Simulation summary

Formula	Space group	Case	Functional	Remark	Result
AsGa$_3$N$_4$	R3m	-	PET-OMat-S (machine-learned potential)	-	C11 193.3 GPa; C12 144.1 GPa; C13 63.72 GPa; C33 155.3 GPa; C44 -105.5 GPa
TiSi	Pm-3m	-	GGA-PBEsol	doubtful: the cell is unstable against strain in DFT	C11 -79.31 GPa; C12 243.1 GPa; C44 -134.0 GPa
NaScTi$_2$O$_6$	R3	lattice fixed to that of NaScPb$_2$O$_6$	SevenNet-l3i5+D3(BJ) (machine-learned potential)	-	C11 29.66 GPa; C12 104.2 GPa; C13 -28.52 GPa; C33 68.65 GPa; C44 -22.32 GPa
D03 Fe3Ga	Fm-3m	-	BLYP	from a calculation that gave no moduli	C11 115 GPa; C12 139 GPa; C13 139 GPa; C33 115 GPa; C44 95.2 GPa; C66 95.2 GPa
tellurantimony (Sb$_2$Te$_3$)	-	-	RPBE	it relaxed far from the starting structure; from a calculation that gave no moduli	C11 43.8 GPa; C12 9.6 GPa; C13 0.4 GPa; C33 1.4 GPa; C44 0.0 GPa; C66 17.1 GPa
Au$_2$Ga	P6$_3$/mmc	-	SevenNet-l3i5 (machine-learned potential)	doubtful: it relaxed to a cell whose proportions differ from the given one's by over 8%	C11 134.9 GPa; C12 140.0 GPa; C13 89.55 GPa; C33 98.35 GPa; C44 -3.21 GPa
PdAuAg$_2$	P-3m1	-	r²SCAN	doubtful: the cell is unstable against strain in DFT	C11 83.94 GPa; C12 109.2 GPa; C13 75.89 GPa; C33 184.3 GPa; C44 37.17 GPa
Pb$_2$GeO$_4$	I4/mmm	-	LDA	doubtful: the cell is unstable against strain in DFT	C11 226.0 GPa; C12 91.84 GPa; C13 91.59 GPa; C33 211.9 GPa; C44 -39.34 GPa
RuAuF$_6$	R-3	-	MACE-MPA-0 (machine-learned potential)	not the ground state	C11 16.85 GPa; C12 15.62 GPa; C13 15.46 GPa; C33 29.51 GPa; C44 -6.37 GPa
TiIrRhGa	F-43m	-	GGA-PBEsol	doubtful: the cell is unstable against strain in DFT	C11 144.4 GPa; C12 277.8 GPa; C44 103.5 GPa